Calculated properties

With r²SCAN, we obtain for a dilute Ta impurity in Ti35Ta [P-6m2, hexagonal] a dopant solution energy of 0.34 eV, a dopant solution enthalpy ΔH_sol at the solid solubility limit of 0.34 eV, a ΔV per solute atom of 1.0 Å3 and an Eb (solute–vacancy) of 0.06 eV.